Calculated properties

CdHgSTe (space group Pmm2) by HSE06 → volume of the conventional unit cell (8 atoms) 241.4 Å³, volume per atom 30.17 Å³
BaSrInVO6 (space group F-43m) by TM → volume of the conventional unit cell 524.5 Å³, number of atoms in the cell 40
Sr<sub>4</sub>N<sub>2</sub>IBr (space group R-3m) by r2SCAN → volume of the conventional unit cell (hexagonal axes) 619.0 Å³, number of formula units Z 3
GaAlSb2 (space group Cm) by PBE → volume of the conventional unit cell (8 atoms) 191.7 Å³
TaNiCuAl (space group F-43m) by LDA → volume of the conventional unit cell (16 atoms) 206.2 Å³, volume per atom 12.88 Å³
TaNbCo (space group Fmmm) by r2SCAN → volume of the conventional unit cell 368.5 Å³, number of formula units Z 8
CsAu3Ga2 (space group Pnma) by r2SCAN → volume of the conventional unit cell 550.1 Å³, number of atoms in the cell 24
BaBiO3 (space group R3) by vdW-DF3-opt1 → volume of the conventional unit cell (hexagonal axes, Z = 6) 543.7 Å³
(H<sub>3</sub>O)<sub>3</sub>Cd<sub>3</sub>(HCl)<sub>3</sub>I<sub>6</sub>ClF<sub>2</sub> (space group Cm) by r2SCAN → volume of the conventional unit cell (Z = 2) 1249 Å³, volume per atom 20.82 Å³
MnCo3B2 (space group Fmm2) by MACE-MPA-0 (machine-learned potential) → volume of the conventional unit cell 208.3 Å³, number of formula units Z 4
ScRhPdGa (space group I-4m2) by r2SCAN → volume of the conventional unit cell 122.5 Å³, number of formula units Z 2
PtAgAu<sub>4</sub> (space group Cmc2<sub>1</sub>) by r2SCAN → volume of the conventional unit cell 409.4 Å³, number of atoms in the cell 24, volume per atom 17.06 Å³
Ca2AgAl (space group Cmcm) by LDA → volume of the conventional unit cell (Z = 4) 377.9 Å³, volume per atom 23.62 Å³
cubic WO<sub>3</sub> by LAK → volume of the conventional unit cell (Z = 1) 55.63 Å³
ordered Pt<sub>2</sub>Si<sub>0.5</sub>Ge<sub>2.5</sub> (space group Imm2) by r2SCAN → volume of the conventional unit cell 435.1 Å³, number of atoms in the cell 20, volume per atom 21.75 Å³
La<sub>3</sub>Br<sub>7</sub> (space group Im-3m) by r²SCAN+U → volume of the conventional unit cell 1253 Å³, number of atoms in the cell 40, volume per atom 31.33 Å³